Calculated properties

[revTPSS] ZrPd2Mg in Fm-3m (remark: doubtful): mean Fermi velocity = 5.412 10⁵ m/s
[HSE06] α-ditantalum carbide, +3.38% shear strain between [1-100] and [0001]: mean Fermi velocity = 5.168 10⁵ m/s
[PBEsol] CaZrPI in R3m: mean Fermi velocity = 1.902 10⁵ m/s
[TM] 4H-Cu in P63/mmc (remark: doubtful): mean Fermi velocity = 9.642 10⁵ m/s
[BEEF-vdW] PtCd3 in P4/mmm (remark: doubtful): mean Fermi velocity = 8.274 10⁵ m/s
[AM05] RuPtNiAl in F-43m: mean Fermi velocity = 1.604 10⁵ m/s
[HSE06] VPd in P4/nmm (remark: doubtful): mean Fermi velocity = 2.640 10⁵ m/s
[HSE06] Y2ZnSi in P4/mmm, on the lattice of La2ZnSi: mean Fermi velocity = 4.680 10⁵ m/s